Computed values

## monoclinic RuCs₄O₄ (space group C2/m, no. 12), (010) surface plane, 9.9 Å film
PBEsol results
surface IP: 2.8 eV

## monoclinic Hf₂As₂O₁₂S (space group Cc, no. 9), (010) surface plane, top layer a half layer of Hf, then O, 3 O, 2 O, 2 O, AsS, 3 O and O, from the bulk band edges
HSE06 results
surface IP: 9.3 eV

## orthorhombic CdCs₂Se₂ (space group Ibam, no. 72), (010) surface plane
r2SCAN+rVV10 results
surface IP: 3.6 eV

## cubic AlGa₇As₈ (space group F-43m, no. 216), (110) surface plane, top layer Ga₃AlAs₄, then Ga₄As₄, from the bulk band edges
HSE06 results
surface IP: 5.3 eV

## triclinic potassium tetraamidozincate (space group P-1, no. 2), (110) surface plane, top layer 2 H, then H, from the bulk band edges
HSE06 results
surface IP: 4.4 eV

## monoclinic AlPO₄·2H₂O (space group P2₁/c, no. 14), (10-1) surface plane, top layer H (out of OH), then O (out of AlPO₃H), H, O (out of OH), H (out of OH), O, AlPO₂H (out of AlPO₃H), OH, O (out of OH) and AlPO₃H, from the bulk band edges
HSE06 results
surface IP: 8.4 eV

## hexagonal Nb₆Ba₃Si₄O₂₆ (space group P-62m, no. 189), (0001) surface plane, top layer 6 O, then 3 Nb, from the bulk band edges
r2SCAN results
surface IP: 8.4 eV

## orthorhombic hafnium oxide (space group Pca2₁, no. 29), (100) surface plane, top layer O, then O and Hf, from the bulk band edges
r2SCAN results
surface IP: 8.0 eV

## cubic CdMg₃Te₄ (space group P-43m, no. 215), (210) surface plane, top layer Cd (out of MgCd), then a half layer of Te, a half layer of Mg and 2 Te, from the bulk band edges
r2SCAN+rVV10 results
surface IP: 5.8 eV

## orthorhombic InY₃O₆ (space group Cmc2₁, no. 36), (110) surface plane
r2SCAN results
surface IP: 5.6 eV

## trigonal Zn₂BeSe₂Te (space group P3m1, no. 156), (11-20) surface plane, 8.0 Å film
r2SCAN results
surface IP: 5.9 eV

## HfZrO4 (space group P21/c), (100) surface, ending in O over Zr, from the bulk band edges
r2SCAN results
surface IP: 6.8 eV

## Ta2MoO6 (space group C2/m), (310) surface, ending in O over O, TaO and Mo, from the bulk band edges
r2SCAN results
surface IP: 4.6 eV

## YHBrI, neutral vacant bromine site (VBr) in a sheet, 36-atom cell
HSE06 results
remark: doubtful
IP: 4.4 eV

## monoclinic W₂Se₃Te (space group P2/m, no. 10), isolated sheet, 2 layers
TASK results
surface IP: 4.4 eV

## RbBF4 (space group Pnma), (100) surface, ending in F (out of 3 F) over B, 2 F (out of 3 F) and F, from the bulk band edges
HSE06 results
surface IP: 11.3 eV